Simulation summary

According to r2SCAN+U+rVV10, TiSbCO$_5$ (C2/m, No. 12) has a volume of the conventional unit cell of 491.8 Å³, a number of atoms in the cell of 32 and a volume per atom of 15.37 Å³.

At the r²SCAN level, LaCoSn (Pnma, No. 62) shows a volume of the conventional unit cell of 278.0 Å³, a number of formula units Z of 4 and a volume per atom of 23.17 Å³.

At the PBE level, URhGa$_5$ (P4/mmm, No. 123) shows a volume of the conventional unit cell of 126.8 Å³ and a number of formula units Z of 1.

According to PBE, NaLiLa2Se4 (P4/mmm) has a volume of the conventional unit cell of 219.9 Å³ and a number of atoms in the cell of 8.

At the r²SCAN level, LiMnP (P4/nmm, No. 129) shows a volume of the conventional unit cell (6 atoms) of 98.16 Å³.

According to PET-OMat-S (machine-learned potential), Cu$_5$Pd$_3$Sn$_3$ (Cm, No. 8) has a volume of the conventional unit cell of 341.9 Å³ and a number of formula units Z of 2.

According to PBEsol, Ti$_2$TaNbRu$_4$ (P4/mmm, No. 123) has a volume of the conventional unit cell (8 atoms) of 118.6 Å³ and a volume per atom of 14.83 Å³.

At the r²SCAN level, Co$_4$Cu (I4/m, No. 87) shows a volume of the conventional unit cell of 109.2 Å³, a number of formula units Z of 2 and a volume per atom of 10.92 Å³.

According to HSE06, AlB2-type YB2 (P6/mmm) has a volume of the conventional unit cell of 36.04 Å³ and a number of formula units Z of 1.

At the SevenNet-0 (machine-learned potential) level, MgSi (Cmcm, No. 63) shows a volume of the conventional unit cell of 150.1 Å³, a number of atoms in the cell of 8 and a volume per atom of 18.76 Å³.

According to r²SCAN, Co$_4$Al$_5$Si (C2/m, No. 12) has a volume of the conventional unit cell of 259.9 Å³ and a number of formula units Z of 2.

At the EAM (force field) level, Co (Fd-3m, No. 227) shows a volume of the conventional unit cell of 292.4 Å³ and a number of atoms in the cell of 24.

According to r²SCAN, BaSe2 (I4/mcm) has a volume of the conventional unit cell (12 atoms) of 381.0 Å³.

At the MACE-MPA-0+D3(BJ) (machine-learned potential) level, 2H-SnS2 (P-3m1) shows a volume of the conventional unit cell of 66.59 Å³ and a number of formula units Z of 1.

At the LAK level, Y$_2$ZnIn (P4/mmm, No. 123) shows a volume of the conventional unit cell of 102.9 Å³ and a number of atoms in the cell of 4.

According to MACE-MPA-0 (machine-learned potential), calcite-type FeBO3 (R-3c) has a volume of the conventional unit cell (hexagonal axes) of 279.0 Å³ and a number of formula units Z of 6.